GGA-PBEsol predicts that neutral V_Ga in ordered Ba0.5Ca0.5GaSi [P63/mmc, hexagonal] (36-atom cell) has a DOS near EF (about ±0.4 eV) of 0.385 states/eV per atom.

r²SCAN gives IrLaSr2O6 [C2/m, monoclinic] an elastic tensor component C46 of -20.0 GPa.